{"compound": "magnesium metasilicate post-perovskite", "space_group": "Cmcm, #63", "expt.": "MgSiO3 (enstatite, Pbca): thermal conductivity = 4.47 W/(m K) (293 K)", "method": "GGA-PBEsol", "frequency of the lowest Γ-point optical mode (negative values denote imaginary frequencies) [cm^-1]": 208.8, "lattice thermal conductivity at room temperature, averaged over x, y and z [W/m-K]": 16.43, "average κL at room temperature (isotopically pure) [W/m-K]": 16.72}
{"compound": "CoC2N2S2", "space_group": "C2/m, #12", "system": "0.5 GPa", "method": "r2SCAN+rVV10", "frequency of the lowest Γ-point optical mode (negative values denote imaginary frequencies) [cm^-1]": 144.5}
{"compound": "CsScSTe", "space_group": "R3m, #160", "method": "r²SCAN", "frequency of the lowest Γ-point optical mode (negative values denote imaginary frequencies) [cm^-1]": 57.21, "average high-frequency dielectric constant": 6.546, "mean long-wavelength refractive index": 2.558}
{"compound": "1T-hafnium(IV) selenide", "space_group": "P-3m1, #164", "method": "PET-OMAD-S+D3(BJ) (machine-learned potential)", "frequency of the lowest Γ-point optical mode (negative values denote imaginary frequencies) [cm^-1]": 107.1}
{"compound": "Heusler TaCo2Al", "system": "-0.75% [110] uniaxial strain", "method": "GGA-PBEsol", "frequency of the lowest Γ-point optical mode (negative values denote imaginary frequencies) [cm^-1]": 197.1}
{"compound": "TaTi3Ge2", "space_group": "I4mm, #107", "method": "PET-OMAD-S (machine-learned potential)", "frequency of the lowest Γ-point optical mode (negative values denote imaginary frequencies) [cm^-1]": 100.7}
{"compound": "MgAuCuSn", "space_group": "F-43m, #216", "system": "fixed MgNiCuSn cell", "method": "PET-OMat-S (machine-learned potential)", "frequency of the lowest Γ-point optical mode (negative values denote imaginary frequencies) [cm^-1]": 115.2}
{"compound": "Ag2Zn", "space_group": "I4/mmm, #139", "system": "(100) in-plane biaxial strain of -1.2%", "method": "MACE-MPA-0 (machine-learned potential)", "frequency of the lowest Γ-point optical mode (negative values denote imaginary frequencies) [cm^-1]": 87.74}
{"compound": "Sr2AlO3H", "space_group": "I4mm", "system": "-1.5% biaxial strain in the (110) plane", "method": "GGA-PBEsol", "frequency of the lowest Γ-point optical mode (negative values denote imaginary frequencies) [cm^-1]": 129.3, "average high-frequency dielectric constant": 3.911, "mean long-wavelength refractive index": 1.978}
{"compound": "Rb2LiIrBr6", "space_group": "P-3m1", "system": "+2.4% biaxial strain in the (11-20) plane, other dimensions held", "method": "r²SCAN", "frequency of the lowest Γ-point optical mode (negative values denote imaginary frequencies) [cm^-1]": 20.55, "average high-frequency dielectric constant": 3.144, "mean long-wavelength refractive index": 1.773}
{"compound": "Sc3Hf2N4", "space_group": "R-3m, #166", "method": "PET-OMAD-S (machine-learned potential)", "frequency of the lowest Γ-point optical mode (negative values denote imaginary frequencies) [cm^-1]": 67.19}
{"compound": "aluminium orthovanadate", "space_group": "F-43m, #216", "method": "LDA+U", "frequency of the lowest Γ-point optical mode (negative values denote imaginary frequencies) [cm^-1]": -51.10}